Simulation summary

In₃AsSb₂ in #25
functional: DFT (PBEsol)
volume of the unit cell (Z = 2): 388.9 Å³

HfFeSi in #189
functional: r2SCAN meta-GGA
volume of the unit cell: 133.1 Å³
number of formula units Z: 3

BaNpO₃ in #221
functional: r2SCAN meta-GGA
volume of the unit cell (Z = 1): 87.15 Å³

V₃O₆(AsO₄) in #2
functional: r²SCAN+U
volume of the unit cell (Z = 2): 395.1 Å³

CsKPdH6 in F-43m
functional: r2SCAN meta-GGA
volume of the unit cell (Z = 4): 649.6 Å³

Bi₂SnTe₄ in #166
functional: r²SCAN+rVV10
volume of the unit cell (hexagonal axes, Z = 3): 714.6 Å³
volume per atom: 34.03 Å³

CdSn₂As₂ in #166
functional: DFT (PBEsol)
volume of the unit cell (hexagonal axes): 357.7 Å³
number of atoms in the cell: 15

MgHg₂In₆P₅S₄ in #119
functional: r²SCAN+rVV10
volume of the unit cell: 921.6 Å³
number of atoms in the cell: 36

Sn₃SiC₄ in #215
functional: PET-OMat-S (machine-learned potential)
volume of the unit cell: 117.7 Å³
number of formula units Z: 1

VRh in #65
functional: r2SCAN meta-GGA
volume of the unit cell (Z = 4): 107.0 Å³

Ag₆AlSb in #25
functional: DFT (PBEsol)
volume of the unit cell: 139.7 Å³
number of atoms in the cell: 8

AuS₂Br in #20
functional: r²SCAN+D3(BJ)
volume of the unit cell: 417.3 Å³
number of formula units Z: 4
volume per atom: 26.08 Å³

AgZn₂BO₄ in #121
functional: SevenNet-0 (machine-learned potential)
volume of the unit cell: 173.8 Å³
number of formula units Z: 2

LiSc₂Ir in #123
functional: DFT (PBEsol)
volume of the unit cell: 75.64 Å³
number of atoms in the cell: 4

Ba2TiHfO6 in Fm-3m
functional: DFT (PBEsol)
volume of the unit cell: 533.9 Å³
number of formula units Z: 4
volume per atom: 13.35 Å³

CsLaTe₂O₈ in #164
functional: DFT (PBEsol)
volume of the unit cell (Z = 1): 276.1 Å³
volume per atom: 23.01 Å³